Simulation summary

Q: What does r2SCAN give for the v(Ge)× defect in Rh7Er4Ge6 [Im-3m] (Ge-rich)?
A: The defect formation energy is 2.77 eV.

Task: estimate the r2SCAN result for the v(O)× defect in MgP2O6 [C2/c] (8f site at (0.23, 0.08, 0.85), O-rich conditions).
Answer: defect formation energy 4.25 eV

Q: What does MACE-MPA-0 (machine-learned potential) give for the v(Mn)× defect in CoMnNbHf [F-43m] (32-atom cell, μi = μi(pure element))?
A: The defect formation energy is 1.04 eV.

Q: What does LDA give for the B(i)× defect in GaTi3N2 [P63/mmc] (48-atom cell, μi = μi(pure element)) (remark: doubtful: it includes the strain energy of another functional's geometry)?
A: The defect formation energy is 1.29 eV.

Q: What does r2SCAN give for the v(F)× defect in BaInBO3F2 [P63/m] (F-rich)?
A: The defect formation energy is 5.37 eV.

Task: estimate the r2SCAN result for the v(Cu)× defect in Cu2CaS2 [P-3m1] (Cu-rich).
Answer: defect formation energy 0.07 eV

Task: estimate the r2SCAN+rVV10 result for a neutral C vacancy (next to 3 Ta and 3 Ti) in VTiTaC3 [P3m1] (24-atom cell, from the pure elements).
Answer: defect formation energy 1.22 eV

Task: estimate the SevenNet-l3i5 (machine-learned potential) result for the v(S)× defect (next to 2 La and 4 Y) in Y5La3S8 [R-3m] (32-atom cell, μi = μi(pure element)).
Answer: defect formation energy 4.33 eV

Task: estimate the r2SCAN+D4 result for the Te(i)× defect in LuCsTe2 [R-3m] (28-atom cell, μi = μi(pure element)).
Answer: defect formation energy 1.78 eV

Task: estimate the r2SCAN result for a neutral N interstitial in In3Ga5N8 [Pm] (32-atom cell, from the pure elements).
Answer: defect formation energy 3.71 eV

Task: estimate the PBEsol result for a neutral Rh-on-La antisite in LaRuRhAs2 [I-4m2] (25-atom cell, from the pure elements).
Answer: defect formation energy 3.62 eV

Task: estimate the MS0 result for a neutral Cu-on-Pd antisite (next to 3 Cu, 5 In and 3 Ni) in PdNiCuIn2 [P3m1] (30-atom cell, from the pure elements) (remark: doubtful: it includes the strain energy of another functional's geometry).
Answer: defect formation energy 0.76 eV

Task: estimate the r2SCAN+SOC result for the v(Au)× defect in Au2RhBa5 [Pbam] (32-atom cell, μi = μi(pure element)) (remark: doubtful: it includes the strain energy of another functional's geometry).
Answer: defect formation energy 1.64 eV

Q: What does r2SCAN give for a neutral O vacancy in Y2WO6 [P2/c] (site 4g at 0.35 0.02 0.07, O-rich)?
A: The defect formation energy is 5.59 eV.

Q: What does r2SCAN give for the v(Ga)× defect (site 2 of 2) in GaMg3 [R-3m] (32-atom host supercell, Mg-rich regime)?
A: The defect formation energy is 1.10 eV.

Task: estimate the r2SCAN result for the v(N)× defect (next to 3 Nb and 3 Ta) in NbTa2N3 [P63/mmc] (48-atom cell, μi = μi(pure element)).
Answer: defect formation energy 3.51 eV

Task: estimate the r2SCAN result for the v(O)× defect in GaSiO3 [P-31m] (O-rich).
Answer: defect formation energy 5.99 eV

Q: What does r2SCAN give for the v(C)× defect in Nb2Hf2CN3 [P2/m] (32-atom cell, μi = μi(pure element))?
A: The defect formation energy is 1.54 eV.

Task: estimate the PBEsol result for the v(Ir)× defect (next to 2 In and 10 Ir) in InIr7 [Fm-3m] (32-atom host supercell, Ir-rich regime).
Answer: defect formation energy 1.59 eV

Q: What does PET-OMAD-S (machine-learned potential) give for the Va(Rh)× defect in RhV2C [P63/mmc] (32-atom cell, μi = μi(pure element))?
A: The defect formation energy is 2.74 eV.

Task: estimate the r2SCAN result for the v(Se)× defect in Cs2SeF2Cl4 [I4/mmm] (36-atom cell, μi = μi(pure element)).
Answer: defect formation energy 7.59 eV

Q: What does r2SCAN+D3(BJ) give for a neutral B vacancy in BaYB12 [Fm-3m] (56-atom cell, from the pure elements)?
A: The defect formation energy is 4.09 eV.

Q: What does PBEsol give for the Cd(Ag)× defect in CdAg3RbC6N6 [P312] (34-atom cell, μi = μi(pure element))?
A: The defect formation energy is 0.74 eV.

Task: estimate the PBEsol result for the v(Hf)× defect in ordered Hf0.5Ti0.5Ir2Zn [P4/mmm] (32-atom cell, μi = μi(pure element)).
Answer: defect formation energy 5.17 eV